Simulation summary

Cu2InAlSe2S2 in P1, #1 was studied in HSE06 with spin–orbit coupling, where its undoped conductivity over relaxation time (900 K) equals 0.00015 ×10¹⁸ per Ω m s.
Within r²SCAN, BiWSbO6 in C2 (no spin) is found to have a density of 7.99 g/cm³ and a cohesive energy of 5.12 eV/atom.
Within r²SCAN, scandium magnesium oxide (Sc2MgO) in R-3m, #166 is found to have a field gradient Vzz (Sc) of 2.04 ×10²¹ V/m², a field gradient's asymmetry (Sc) of 0.00, a quadrupole coupling size (Sc) of 10.9 MHz, a highest NQR line (Sc) of 2.33 MHz, a field gradient Vzz (Mg) of -2.02 ×10²¹ V/m² and a field gradient's asymmetry (Mg) of 0.00.
Within r²SCAN, Ca4AuSn3 intermetallic in Pmm2, #25 is found to have a wavelength (dip in reflectance) of 430 nm and a reflectance (dip in reflectance) of 37 %.